- MgGe2Br6 in Pa-3: r2SCAN, quasi-harmonic to first order, at constant pressure, with the electrons' part, if any r2SCAN-calculated heat capacity Cp at 300 K 221.4 J/(mol K)
- HfIrGe in Pnma: r2SCAN, quasi-harmonic to first order, at constant pressure, with the electrons' part, if any r2SCAN-calculated heat capacity Cp at 300 K 73.8 J/(mol K)
- kotulskite (PdTe): r2SCAN, quasi-harmonic to first order, at constant pressure, with the electrons' part, if any r2SCAN-calculated heat capacity Cp at 300 K 51.2 J/(mol K) [observed: heat capacity = 12.23 cal/(mol K) (298 K)]
- FeCuAl in P4/nmm: r2SCAN, quasi-harmonic to first order, at constant pressure, with the electrons' part, if any r2SCAN-calculated heat capacity Cp at 300 K 70.5 J/(mol K)
- Y3Ni4Ga4 in Immm: r2SCAN, quasi-harmonic to first order, at constant pressure, with the electrons' part, if any r2SCAN-calculated heat capacity Cp at 300 K 274 J/(mol K)
- Ti4GeSi3 in P21/m: r2SCAN, quasi-harmonic to first order, at constant pressure, with the electrons' part, if any r2SCAN-calculated heat capacity Cp at 300 K 176.0 J/(mol K)
- Sc2TiN3 in I4/mmm: r2SCAN, quasi-harmonic to first order, at constant pressure, with the electrons' part, if any r2SCAN-calculated heat capacity Cp at 300 K 114.6 J/(mol K)
- NiAs-type ScTe in P63/mmc: r2SCAN, quasi-harmonic to first order, at constant pressure, with the electrons' part, if any r2SCAN-calculated heat capacity Cp at 300 K 49.6 J/(mol K)
- Sc4GeTe4 in C2/m: r2SCAN+rVV10, quasi-harmonic to first order, at constant pressure, with the electrons' part, if any r2SCAN-calculated heat capacity Cp at 300 K 217.8 J/(mol K)
- Th3Ga2S2 in R-3m: r2SCAN, quasi-harmonic to first order, at constant pressure, with the electrons' part, if any r2SCAN-calculated heat capacity Cp at 300 K 170.1 J/(mol K)
- phenacite-type Ge3N4: r2SCAN, quasi-harmonic to first order, at constant pressure, with the electrons' part, if any r2SCAN-calculated heat capacity Cp at 300 K 115.5 J/(mol K)
- LaTi4Se8 in R-3m: r2SCAN, quasi-harmonic to first order, at constant pressure, with the electrons' part, if any r2SCAN-calculated heat capacity Cp at 300 K 318 J/(mol K)
- KC4 in Immm: r2SCAN+rVV10, quasi-harmonic to first order, at constant pressure, with the electrons' part, if any r2SCAN-calculated heat capacity Cp at 300 K 62.5 J/(mol K)
- Cs2NaFeF6 in Fm-3m: r2SCAN, quasi-harmonic to first order, at constant pressure, with the electrons' part, if any r2SCAN-calculated heat capacity Cp at 300 K 236 J/(mol K)
- Y4Ir3Ge in Pmm2: r2SCAN, quasi-harmonic to first order, at constant pressure, with the electrons' part, if any r2SCAN-calculated heat capacity Cp at 300 K 200.0 J/(mol K)
- Cr4SiSe8 in F-43m: r2SCAN, quasi-harmonic to first order, at constant pressure, with the electrons' part, if any r2SCAN-calculated heat capacity Cp at 300 K 303 J/(mol K)
- CaPt3O6 in Immm: r2SCAN, quasi-harmonic to first order, at constant pressure, with the electrons' part, if any r2SCAN-calculated heat capacity Cp at 300 K 192 J/(mol K)
- Pb3GeO8 in Immm: r2SCAN, quasi-harmonic to first order, at constant pressure, with the electrons' part, if any r2SCAN-calculated heat capacity Cp at 300 K 240 J/(mol K)
- NaSrMg in P3m1: r2SCAN, quasi-harmonic to first order, at constant pressure, with the electrons' part, if any r2SCAN-calculated heat capacity Cp at 300 K 76.8 J/(mol K)
- Zr5Sn3N in P63/mcm: r2SCAN, quasi-harmonic to first order, at constant pressure, with the electrons' part, if any r2SCAN-calculated heat capacity Cp at 300 K 215.1 J/(mol K)
- Y4MgGa12 in Im-3m: r2SCAN+rVV10, quasi-harmonic to first order, at constant pressure, with the electrons' part, if any r2SCAN-calculated heat capacity Cp at 300 K 422 J/(mol K)
- K2Pb(OH)6 in R-3: r2SCAN+rVV10, quasi-harmonic to first order, at constant pressure, with the electrons' part, if any r2SCAN-calculated heat capacity Cp at 300 K 232 J/(mol K)
- Lu3Ga2Al3O12 garnet: r2SCAN, quasi-harmonic to first order, at constant pressure, with the electrons' part, if any r2SCAN-calculated heat capacity Cp at 300 K 366 J/(mol K)
- Bi3Sb in R3m: r2SCAN+rVV10, quasi-harmonic to first order, at constant pressure, with the electrons' part, if any r2SCAN-calculated heat capacity Cp at 300 K 99.6 J/(mol K)
- HgBeS2 in I-42d: r2SCAN, quasi-harmonic to first order, at constant pressure, with the electrons' part, if any r2SCAN-calculated heat capacity Cp at 300 K 85.2 J/(mol K)
- TmB2C in R-3m: r2SCAN, quasi-harmonic to first order, at constant pressure, with the electrons' part, if any r2SCAN-calculated heat capacity Cp at 300 K 66.0 J/(mol K)
- MnPd2 in Pnma: r2SCAN, quasi-harmonic to first order, at constant pressure, with the electrons' part, if any r2SCAN-calculated heat capacity Cp at 300 K 73.8 J/(mol K)
- Sc3Ni2Os4 in C2/m: r2SCAN, quasi-harmonic to first order, at constant pressure, with the electrons' part, if any r2SCAN-calculated heat capacity Cp at 300 K 217.8 J/(mol K)
- Cr4SiS8 in F-43m: r2SCAN, quasi-harmonic to first order, at constant pressure, with the electrons' part, if any r2SCAN-calculated heat capacity Cp at 300 K 282 J/(mol K)
- CsYSc4Zr2N8 in R-3m: r2SCAN, quasi-harmonic to first order, at constant pressure, with the electrons' part, if any r2SCAN-calculated heat capacity Cp at 300 K 323 J/(mol K)
- TiTa2B2 in P4/mbm: r2SCAN, quasi-harmonic to first order, at constant pressure, with the electrons' part, if any r2SCAN-calculated heat capacity Cp at 300 K 101.5 J/(mol K)
- Zr2Ge in I4/mcm: r2SCAN+rVV10, quasi-harmonic to first order, at constant pressure, with the electrons' part, if any r2SCAN-calculated heat capacity Cp at 300 K 72.0 J/(mol K)